DFT results

When K4MnS4 (space group P42/nmc) is calculated with r²SCAN+rVV10, the heat of formation is -1.19 eV per atom. When Rb4Ag2SbAs (space group Amm2) is calculated with r²SCAN+rVV10, the heat of formation is -0.46 eV per atom. When ErScO2Te (space group P21/m) is calculated with r²SCAN, the heat of formation is -3.19 eV per atom. When tetragonal TlSe (space group I4/mcm) is calculated with PBE+D3, the heat of formation is -0.27 eV per atom. When it is measured, the formation enthalpy is -61.3 kJ/mol (298 K). When MgSb4 (space group P21/c) is calculated with PET-MAD-S 1.6 (machine-learned potential), the heat of formation is -0.15 eV per atom. When Cu16Be7SnGe8Te32 (space group P-4) is calculated with HSEsol, the heat of formation is -0.23 eV per atom. When Sr2AgAuP2 (space group P-6m2) is calculated with r²SCAN, the heat of formation is -0.97 eV per atom. When Gd3Y13O24 (space group P1) is calculated with r²SCAN, the heat of formation is -3.84 eV per atom. When antifluorite Mg2Pb is calculated with r²SCAN, the heat of formation is -0.17 eV per atom. Measurements on it find a formation enthalpy of -52.72 kJ/mol (antifluorite, 300 K). We ran r²SCAN on a random mixed crystal of TiN0.5C0.5 (space group Fm-3m) and found that its heat of formation is -1.50 eV per atom. We ran r²SCAN on MgAu2Al (space group P4/mmm) and found that its heat of formation is -0.47 eV per atom. When PbSbO2Cl (space group Cmcm) is calculated with MACE-MPA-0 (machine-learned potential), the heat of formation is -1.46 eV per atom. When Ga2Mo3O12 (space group I-42d) is calculated with r²SCAN+U, the heat of formation is -1.85 eV per atom. When Sn2VSe4Te2 (space group P3m1) is calculated with TM (remark: doubtful: it includes the strain energy of another functional's geometry), the heat of formation is -0.23 eV per atom. We ran r²SCAN+U on VSi2O6 (space group C2/c) and found that its heat of formation is -2.84 eV per atom. We ran r²SCAN on SrMg2Sn2 (space group P4/nmm) and found that its heat of formation is -0.50 eV per atom. We ran DFT-LDA on Ga2AlB2Sb5 (space group R3m) (remark: doubtful: it includes the strain energy of another functional's geometry) and found that its heat of formation is 0.24 eV per atom. We ran SevenNet-l3i5 (machine-learned potential) on YNiCuZn (space group R3m) and found that its heat of formation is -0.34 eV per atom. When Al5Sb2As3 (space group Cm) is calculated with r²SCAN, the heat of formation is -0.46 eV per atom. When Ba4Cr2US9 (space group P321) is calculated with r²SCAN+rVV10, the heat of formation is -1.98 eV per atom. We ran MS-PBEl on GaNbO4 (space group C2/m) (remark: doubtful: it includes the strain energy of another functional's geometry) and found that its heat of formation is -2.30 eV per atom. We ran r²SCAN on Ca3GaN3 (space group Cmcm) and found that its heat of formation is -0.92 eV per atom. When NaCaSb (space group F-43m) is calculated with DFT-LDA, the heat of formation is -0.81 eV per atom. When Na2CdIrCl8 (space group P2/m) is calculated with r²SCAN+rVV10, the heat of formation is -1.31 eV per atom.